First-principles data

RbCoVSe3 (P21/m) by DFT-r2SCAN -> Curie Weiss temperature -743 K, magnon bandwidth 276 meV
CsS2Yb (P63/mmc, hexagonal), selenium dopant on a sulfur site, on 1 of 16 sublattice sites by r2SCAN+SOC -> density of states within about 0.4 eV of the Fermi level 2.325 states/eV per atom